r2SCAN + spin-orbit coupling predicts that p-type transport in BaO (P6_3/mmc) has a S at carrier concentration 1e+18 cm⁻³ and T = 900 K of 813 μV/K, a S at carrier concentration 1e+19 cm⁻³ and T = 900 K of 615 μV/K, a S at carrier concentration 1e+20 cm⁻³ and T = 900 K of 417 μV/K and a S at carrier concentration 1e+21 cm⁻³ and T = 900 K of 225 μV/K.
r2SCAN + spin-orbit coupling gives p-type transport in PON (Cc) a S at carrier concentration 1e+18 cm⁻³ and T = 900 K of 764 μV/K, a S at carrier concentration 1e+19 cm⁻³ and T = 900 K of 566 μV/K, a S at carrier concentration 1e+20 cm⁻³ and T = 900 K of 370 μV/K and a S at carrier concentration 1e+21 cm⁻³ and T = 900 K of 190 μV/K.
HSE06 + spin-orbit coupling predicts that electrons in orthorhombic SiP (Cmc21) has a S at carrier concentration 1e+18 cm⁻³ and T = 900 K of -719 μV/K, a S at carrier concentration 1e+19 cm⁻³ and T = 900 K of -521 μV/K, a S at carrier concentration 1e+20 cm⁻³ and T = 900 K of -325 μV/K and a S at carrier concentration 1e+21 cm⁻³ and T = 900 K of -143 μV/K.
HSE06 + spin-orbit coupling predicts that p-type transport in AgAsO3 (R-3) has a S at carrier concentration 1e+18 cm⁻³ and T = 900 K of 830 μV/K, a S at carrier concentration 1e+19 cm⁻³ and T = 900 K of 631 μV/K, a S at carrier concentration 1e+20 cm⁻³ and T = 900 K of 433 μV/K and a S at carrier concentration 1e+21 cm⁻³ and T = 900 K of 234 μV/K.
HSE06 + spin-orbit coupling predicts that p-type transport in Sb2O(SO4)(TeO3) (P-1) has a S at carrier concentration 1e+18 cm⁻³ and T = 900 K of 738 μV/K, a S at carrier concentration 1e+19 cm⁻³ and T = 900 K of 540 μV/K, a S at carrier concentration 1e+20 cm⁻³ and T = 900 K of 343 μV/K and a S at carrier concentration 1e+21 cm⁻³ and T = 900 K of 155 μV/K.
r2SCAN + spin-orbit coupling predicts that conduction-band electrons in BaZrWO6 (P-31c) has a S at carrier concentration 1e+18 cm⁻³ and T = 900 K of -814 μV/K, a S at carrier concentration 1e+19 cm⁻³ and T = 900 K of -615 μV/K, a S at carrier concentration 1e+20 cm⁻³ and T = 900 K of -417 μV/K and a S at carrier concentration 1e+21 cm⁻³ and T = 900 K of -218 μV/K.
HSE06 + spin-orbit coupling predicts that electrons in Ba2GeS4 (P21/m) has a S at carrier concentration 1e+18 cm⁻³ and T = 900 K of -676 μV/K, a S at carrier concentration 1e+19 cm⁻³ and T = 900 K of -478 μV/K, a S at carrier concentration 1e+20 cm⁻³ and T = 900 K of -283 μV/K and a S at carrier concentration 1e+21 cm⁻³ and T = 900 K of -114 μV/K.
r2SCAN + spin-orbit coupling predicts that electrons in ZnGeO3 (Pnma) has a S at carrier concentration 1e+18 cm⁻³ and T = 900 K of -463 μV/K, a S at carrier concentration 1e+19 cm⁻³ and T = 900 K of -269 μV/K and a S at carrier concentration 1e+20 cm⁻³ and T = 900 K of -105 μV/K.